| Formula | Symmetry | Functional | Result |
|---|---|---|---|
| MgZrTiO5 | Amm2, #38 | DFT (PBEsol) | unit cell volume (32 atoms) 395.6 Å³ |
| C2H9N11O8 | C2/c | vdW-DF3-opt2 | unit cell volume (Z = 4) 1083 Å³ |
| Mg2NbN3 | C2/c, #15 | DFT (PBE) | unit cell volume 252.5 Å³; number of atoms in the cell 24; volume per atom 10.52 Å³ |
| MgZnO2 | P4/mmm, #123 | DFT (LDA) | unit cell volume 36.95 Å³; number of formula units Z 1 |
| GaAlN2 | C2, #5 | PET-OMat-S (machine-learned potential) | unit cell volume 261.2 Å³; number of formula units Z 6 |
| Pb3HgS2Se2 | Cm | PET-OMat-S (machine-learned potential) | unit cell volume 543.0 Å³; number of atoms in the cell 16; volume per atom 33.94 Å³ |
| Nb2O3 | P4/mmm, #123 | DFT (r2SCAN) | unit cell volume 139.8 Å³; number of formula units Z 2 |
| LiMg3SnB4H | P3m1, #156 | DFT (r2SCAN) | unit cell volume 120.5 Å³; number of formula units Z 1 |
| AuCdIn | R-3m, #166 | DFT (r2SCAN) | unit cell volume (hexagonal axes) 416.9 Å³; number of formula units Z 6 |
| cubic double perovskite Sr2AlSbO6 | - | CHGNet 0.3.0 (machine-learned potential) | unit cell volume (Z = 4) 486.4 Å³ |
| BaPdF4 | I4/mcm, #140 | hybrid DFT (HSE06) | unit cell volume (Z = 4) 420.2 Å³; volume per atom 17.51 Å³ |
| Y2Sc2AlGaN6 | C2 | DFT (PBEsol) | unit cell volume 278.8 Å³; number of formula units Z 2; volume per atom 11.62 Å³ |
| CsNbCl6 | R-3m, #166 | DFT (r2SCAN) | unit cell volume (hexagonal axes, 24 atoms) 752.4 Å³ |
| Fe5O8 | C2/m, #12 | DFT (PBEsol) | unit cell volume 245.1 Å³; number of atoms in the cell 26 |
| TmAg2In | Fm-3m, #225 | DFT (PBEsol) | unit cell volume 327.5 Å³; number of atoms in the cell 16 |
| SrLaPdPt | Amm2, #38 | DFT (r2SCAN) | unit cell volume (8 atoms) 208.6 Å³; volume per atom 26.08 Å³ |